Calculated properties

crystal & space group & method & result \\
\hline
Sr$_2$InTiS$_5$ & Cmc2$_1$, #36 & r²SCAN & volume of the conventional unit cell (Z = 4) 837.7 Å³ \\
PbTe & P6$_3$/mmc, #194 & r²SCAN & unit cell volume 141.7 Å³; number of formula units Z 2 \\
Hf3ZnN & Cmcm & r²SCAN & unit-cell volume 325.0 Å³; number of atoms in the cell 20; volume per atom 16.25 Å³ \\
SnGeS$_2$ & R$\bar{3}$m, #166 & DFT-LDA & volume of the unit cell (hexagonal axes) 509.1 Å³; number of formula units Z 6; volume per atom 21.21 Å³ \\
YCoF$_6$ & R$\bar{3}$, #148 & MACE-MPA-0 (machine-learned potential) & cell volume V (hexagonal axes) 408.4 Å³; number of atoms in the cell 24 \\
TaSi$_2$ & P4/nmm, #129 & mBEEF & unit cell volume (6 atoms) 90.23 Å³ \\
HfSnO$_4$ & R$\bar{3}$m, #166 & MACE-MPA-0 (machine-learned potential) & volume of the conventional unit cell (hexagonal axes) 198.8 Å³; number of formula units Z 3; volume per atom 11.04 Å³ \\
Ti$_2$Co$_2$Al & Immm, #71 & HSE12s & cell volume (Z = 2) 132.8 Å³ \\
Cd$_3$Mg$_2$S$_3$Te$_2$ & I$\bar{4}$m2, #119 & r²SCAN & cell volume (20 atoms) 562.5 Å³ \\
Zr$_2$VCoCu$_2$ & C2/m, #12 & PET-OMat-S (machine-learned potential) & unit cell volume (Z = 2) 181.2 Å³ \\
Li$_2$MgC & P6$_3$/mmc, #194 & r²SCAN & volume of the conventional unit cell (Z = 2) 91.36 Å³; volume per atom 11.42 Å³ \\
Ba$_4$Sn$_9$Bi$_3$ & P6$_3$/mmc, #194 & r²SCAN+rVV10 & volume of the conventional unit cell (Z = 2) 1032 Å³; volume per atom 32.24 Å³ \\